intermetallic Fe$_{2}$Ni$_{2}$Ir (P4$_{2}$/mnm, No. 136) | DFT-r2SCAN | total spin moment: 8.48 μB/formula unit
intermetallic Co$_{10}$Rh$_{5}$Ni (Pm, No. 6) | r2SCAN+rVV10 (remark: another spin order may be lower) | magnetic moment per formula unit: 23.89 μB
cadmium nickel chromium oxide Cd$_{3}$NiCr$_{8}$O$_{16}$ (Cm, No. 8) | PBE+U (remark: another spin order may be lower) | total magnetic moment per formula unit: 1.99 μB
lithium strontium antimonide Li$_{2}$SrSb$_{2}$ (P4/nmm, No. 129) | r2SCAN+rVV10 | total spin moment: 0.00 μB/formula unit
calcium zirconium manganese oxide Ca$_{2}$ZrMnO$_{6}$ (Fm-3m, No. 225) | SCAN (remark: not the ground state) | magnetic moment per formula unit: 3.0 μB
yttrium zirconium tin antimonide Y$_{3}$Zr$_{2}$Sn$_{2}$Sb (P4/nmm, No. 129) | DFT-r2SCAN (remark: the magnetic order is undecided) | magnetic moment: 0.00 μB/formula unit
Na2TeO4 (Cmmm) | DFT-r2SCAN | net moment per formula unit: 0.00 μB
calcium copper nitride CaCuN (P4/mmm, No. 123) | DFT-r2SCAN | net moment: 0.00 μB/formula unit